Calculated properties

Crystal & Symmetry & Theory & Result \\
\hline
Au$_3$Hf & I4/mmm & r²SCAN & nearest neighbours (Au–Au) 2.90 Å; nearest neighbours (Hf–Au) 2.90 Å \\
Cs2NaCrF6 & R-3m & r2SCAN+U & nearest neighbours (Cr–F) 1.92 Å; nearest neighbours (Na–F) 2.25 Å; nearest neighbours (Cs–F) 3.11 Å \\
Li4SnO4 & Cmcm & r²SCAN & nearest neighbours (Li–O) 1.92 Å; nearest neighbours (Sn–O) 1.97 Å \\
CsNaSnO3 & Cmcm & r²SCAN & nearest neighbours (Sn–O) 1.93 Å; nearest neighbours (Na–O) 2.32 Å; nearest neighbours (Cs–O) 2.97 Å \\
12442-type Fe$_4$Ca$_2$KAs$_4$F$_2$ & - & r²SCAN & nearest neighbours (Ca–F) 2.34 Å; nearest neighbours (Fe–As) 2.42 Å; nearest neighbours (K–As) 3.46 Å \\
C$_{20}$H$_{18}$F$_4$N$_2$NiO$_6$ & P$\bar{1}$ & r2SCAN+rVV10 & nearest neighbours (H–O) 1.00 Å; nearest neighbours (H–C) 1.08 Å; nearest neighbours (C–O) 1.24 Å; nearest neighbours (C–F) 1.34 Å; nearest neighbours (N–C) 1.34 Å; nearest neighbours (C–C) 1.38 Å \\
Cu5Ga2S7 & C2 & r²SCAN & nearest neighbours (Cu–S) 2.25 Å; nearest neighbours (Ga–S) 2.28 Å \\
Np$_2$CeCa$_3$P$_6$ & C2/m & r²SCAN & nearest neighbours (Np–P) 2.81 Å; nearest neighbours (Ce–P) 2.85 Å; nearest neighbours (Ca–P) 2.95 Å \\
Ir$_3$Y$_4$Ge & Pmm2 & r²SCAN & nearest neighbours (Ir–Ge) 2.57 Å; nearest neighbours (Ir–Ir) 2.68 Å; nearest neighbours (Y–Ir) 2.88 Å \\
Cs$_2$NaFeC$_6$N$_6$ & P2$_1$/c & r²SCAN & nearest neighbours (C–N) 1.16 Å; nearest neighbours (Fe–C) 1.91 Å; nearest neighbours (Na–N) 2.46 Å; nearest neighbours (Cs–N) 3.25 Å \\
C$_{10}$H$_{18}$N$_2$O$_7$Zn & P$\bar{1}$ & r2SCAN+rVV10 & nearest neighbours (H–O) 0.98 Å; nearest neighbours (N–H) 1.02 Å; nearest neighbours (H–C) 1.08 Å; nearest neighbours (C–O) 1.25 Å; nearest neighbours (C–C) 1.38 Å; nearest neighbours (Zn–O) 1.99 Å \\
Fr4AuI3 & Cmmm & r2SCAN+rVV10 & nearest neighbours (Fr–Au) 3.73 Å; nearest neighbours (Fr–I) 3.84 Å \\
FeZr$_2$Sb & P2$_1$/m & r²SCAN & nearest neighbours (Fe–Sb) 2.64 Å; nearest neighbours (Zr–Fe) 2.68 Å \\
Al$_2$La$_3$Si$_2$ & C2/m & r²SCAN & nearest neighbours (Al–Si) 2.50 Å; nearest neighbours (Si–Si) 2.50 Å; nearest neighbours (La–Si) 3.14 Å; nearest neighbours (La–Al) 3.18 Å \\
Rh$_2$NpSi$_2$ & I4/mmm & r²SCAN & nearest neighbours (Rh–Si) 2.41 Å; nearest neighbours (Np–Si) 3.13 Å \\
AgIrSr$_3$ & C2/m & r²SCAN & nearest neighbours (Ir–Ir) 2.44 Å; nearest neighbours (Sr–Ir) 2.91 Å; nearest neighbours (Ag–Ag) 2.99 Å; nearest neighbours (Sr–Ag) 3.25 Å \\
PuCdCsCl$_6$ & Imma & r2SCAN+U & nearest neighbours (Cd–Cl) 2.51 Å; nearest neighbours (Pu–Cl) 2.72 Å; nearest neighbours (Cs–Cl) 3.41 Å \\
Y2PdZn2 & C2/m & r²SCAN & nearest neighbours (Zn–Zn) 2.50 Å; nearest neighbours (Pd–Zn) 2.57 Å; nearest neighbours (Y–Pd) 2.92 Å; nearest neighbours (Y–Zn) 2.93 Å \\
RhCd$_2$Li$_3$O$_6$ & C2/m & r²SCAN & nearest neighbours (Rh–O) 1.97 Å; nearest neighbours (Li–O) 1.99 Å; nearest neighbours (Cd–O) 2.30 Å \\
Ce$_2$Si$_7$ & Cmmm & r²SCAN & nearest neighbours (Si–Si) 2.50 Å; nearest neighbours (Ce–Si) 3.01 Å \\
Sr2InRh3O8 & R3m & r²SCAN & nearest neighbours (Rh–O) 2.03 Å; nearest neighbours (In–O) 2.09 Å; nearest neighbours (Sr–O) 2.26 Å \\
Al$_3$CuLa$_4$ & P4/mmm & r²SCAN & nearest neighbours (La–Cu) 3.18 Å; nearest neighbours (La–Al) 3.27 Å \\
VAgK$_2$Cl$_6$ & C2/m & r2SCAN+U+rVV10 & nearest neighbours (V–Cl) 2.38 Å; nearest neighbours (Ag–Cl) 2.65 Å; nearest neighbours (K–Cl) 3.16 Å \\
La4SnGeN & Cmcm & r²SCAN & nearest neighbours (La–N) 2.44 Å; nearest neighbours (La–Ge) 3.07 Å; nearest neighbours (La–Sn) 3.30 Å \\